PBE+D3(BJ) predicts that SnSSe (P3̄m1, trigonal) has a conventional cell volume (12 atoms) of 288.3 Å³. r²SCAN gives BaNi2Fe2N4 (P2) a conventional cell volume of 1050 Å³ and a number of formula units Z of 8. r2SCAN+rVV10 predicts that sulvanite Cu3NbTe4 (P-43m) has a conventional cell volume of 205.9 Å³ and a number of atoms in the cell of 8. PW91 gives cubic HfO2 (Fm-3m) a conventional cell volume of 131.9 Å³ and a number of formula units Z of 4. HSE predicts that CsKNaLuF₆ (I4̄, tetragonal) has a conventional cell volume (Z = 2) of 353.3 Å³ and a volume per atom of 17.67 Å³. MACE-MPA-0 (machine-learned potential) predicts that Ba₂Lu₂O₅ (P4/mmm, tetragonal) has a conventional cell volume (Z = 1) of 158.2 Å³ and a volume per atom of 17.58 Å³. BEEF-vdW predicts that PdAu₄ (Immm, orthorhombic) has a conventional cell volume (Z = 2) of 179.9 Å³ and a volume per atom of 17.99 Å³. r2SCAN+U predicts that KNiInF₆ (Pna2₁, orthorhombic) has a conventional cell volume (36 atoms) of 524.2 Å³. r²SCAN gives FrGaS₂ (C2/c, monoclinic) a conventional cell volume (Z = 4) of 520.9 Å³ and a volume per atom of 32.55 Å³. r²SCAN gives Ge₄SPoTe₂ (Fmm2, orthorhombic) a conventional cell volume (Z = 4) of 871.0 Å³ and a volume per atom of 27.22 Å³. GGA-PBEsol predicts that Mg₅Ag₆In (Immm, orthorhombic) has a conventional cell volume of 429.1 Å³ and a number of atoms in the cell of 24. r²SCAN predicts that Mg6Zn5Ga2Sb2O18F2 (I-4) has a conventional cell volume (140 atoms) of 1529 Å³. r2SCAN+rVV10 predicts that BaAgAuSb₂ (P4/nmm, tetragonal) has a conventional cell volume (Z = 2) of 266.0 Å³. r²SCAN predicts that Li₂Ni₃MnO₈ (R3̄m, rhombohedral) has a conventional cell volume (hexagonal axes) of 391.4 Å³ and a number of atoms in the cell of 42. r2SCAN+rVV10 predicts that Co₅PtSe₁₂ (C2/m, monoclinic) has a conventional cell volume (Z = 2) of 672.8 Å³ and a volume per atom of 18.69 Å³. r²SCAN gives Li₂MnSn (Fm3̄m, cubic) a conventional cell volume of 273.9 Å³ and a number of formula units Z of 4. r²SCAN gives CaGeF₄ (Amm2, orthorhombic) a conventional cell volume (Z = 2) of 169.0 Å³. r²SCAN gives TaFe₂C (I4/mmm, tetragonal) a conventional cell volume (8 atoms) of 95.12 Å³. PET-OMat-S (machine-learned potential) predicts that EuZn (Pnma, orthorhombic) has a conventional cell volume (Z = 4) of 223.2 Å³ and a volume per atom of 27.90 Å³. r²SCAN predicts that Hf₄ZnGa₁₁ (P4mm, tetragonal) has a conventional cell volume of 266.1 Å³, a number of atoms in the cell of 16 and a volume per atom of 16.63 Å³. PET-OMat-S (machine-learned potential) gives A15 Mo3Al (Pm-3n) a conventional cell volume of 122.0 Å³ and a number of formula units Z of 2. SevenNet-0 (machine-learned potential) gives AuSi4P2 (C2/m) a conventional cell volume (Z = 2) of 240.2 Å³. r²SCAN predicts that EuGdH₄ (P4/mmm, tetragonal) has a conventional cell volume of 80.28 Å³ and a number of formula units Z of 1. optB88-vdW gives YHfSb (P4/nmm, tetragonal) a conventional cell volume (Z = 2) of 150.0 Å³.